{"compound": "β-Li₃PO₄", "method": "r²SCAN", "remark": "signs depend on the cell's orientation", "second-harmonic coefficient (d33) [pm/V]": -0.25, "second-harmonic coefficient (d32) [pm/V]": -0.15, "second-harmonic coefficient (d31) [pm/V]": -0.06}
{"compound": "monoclinic C₁₃H₁₄O₂", "space_group": "No. 4", "method": "r²SCAN+rVV10", "electrons per atom (filled shells, C 2p)": 2.8, "band centre from the valence band top (filled shells, C 2p) [eV]": -4.66, "electrons per atom (filled shells, H 1s)": 0.7, "band centre from the valence band top (filled shells, H 1s) [eV]": -4.81, "electrons per atom (filled shells, O 2p)": 4.4, "band centre from the valence band top (filled shells, O 2p) [eV]": -4.08}
{"compound": "orthorhombic V₄SiC₂", "space_group": "No. 63", "method": "r²SCAN", "volume [Å³/atom]": 10.8}
{"compound": "monoclinic Y₄Co₂Sn₅", "space_group": "No. 12", "method": "GGA-PBEsol", "remark": "without LO-TO splitting", "highest zone-center phonon frequency [cm-1]": 256}
{"compound": "monoclinic Zn₂Si₂SbAs₃", "space_group": "No. 5", "system": "at 300 K", "method": "r²SCAN", "frequency below which heat is carried (50%) [cm-1]": 45, "frequency below which heat is carried (90%) [cm-1]": 97}
{"compound": "monoclinic CuV₂Te₄", "space_group": "No. 12", "method": "r²SCAN", "bulk modulus [GPa]": 56}
{"compound": "hexagonal ZnO (101̄0)/cubic CaO (100) stack", "method": "r²SCAN+rVV10 with HSE06 band edges", "valence offset (film less substrate) [eV]": -0.0888, "conduction offset (film less substrate) [eV]": -2.88}
{"compound": "trigonal ScMg₂Rh₃", "space_group": "No. 164", "method": "r²SCAN", "shear modulus [GPa]": 65.5, "Young's modulus [GPa]": 169, "Poisson ratio": 0.29, "density [g/cm³]": 7.28, "hydrostatic bulk modulus [GPa]": 136, "universal anisotropy index": 0.03}
{"compound": "tetragonal K₂CdGeTe₄", "space_group": "No. 121", "method": "MPB, on r²SCAN+rVV10 with the gap of HSE06", "remark": "the shortest wavelength that was tried", "shortest wavelength at which a waveguide's dispersion is anomalous [nm]": 1214}
{"compound": "trigonal NaAgTc₂O₈", "space_group": "No. 164", "method": "r²SCAN", "energy above hull [meV/atom]": 40, "cohesive energy [eV/atom]": 4.73, "density [g/cm³]": 3.76}
{"compound": "tetragonal Ni₄Pd₁₅Au", "space_group": "No. 123", "method": "r²SCAN", "sizes of spin moments (with spin-orbit coupling, Ni) [μB]": 1.17, "net spin moment (with spin-orbit coupling) [μB per formula unit]": 8.47}
{"compound": "Nb4NiInC2", "space_group": "P-6m2", "method": "r²SCAN+rVV10", "formation energy [eV/atom]": -0.46}